Simulation summary

## Mn2Sc2Se5 in I4/mmm
r2SCAN+rVV10 results
remark: the magnetic order is undecided
magnetic moment per formula unit: 0.50 μB

## LaNi12B6 in Cmc21
RPBE results
magnetic moment per formula unit: 0.00 μB

## Ba2CePtO6 in Fm-3m
PBE results
magnetic moment per formula unit: 0.00 μB

## ScZrGe2 in Amm2
r2SCAN results
magnetic moment per formula unit: 0.00 μB

## Ti4MnCo in P4/mmm
r2SCAN results
magnetic moment per formula unit: 3.92 μB

## C15 Co2Zr
r2SCAN results
magnetic moment per formula unit: 2.03 μB

## alpha-ErLiO2
PBE results
remark: other calculations of this phase find no net moment
magnetic moment per formula unit: 3.0 μB

## tetragonal AlOs5W2B2 in P4/mbm
PBE results
magnetic moment per formula unit: 0.00 μB

## cuspidine-type Ga2Pr4O9
r2SCAN results
remark: 4f moments left out
magnetic moment per formula unit: 0.00 μB

## hexagonal V5Ge3 in P63/mcm
r2SCAN+rVV10 results
remark: the magnetic order is undecided
magnetic moment per formula unit: 1.55 μB

## orthorhombic CrAs2 in Pnnm
rSCAN results
remark: not the ground state
magnetic moment per formula unit: 2.88 μB

## trigonal KGeIO6 in P312
r2SCAN results
magnetic moment per formula unit: 0.00 μB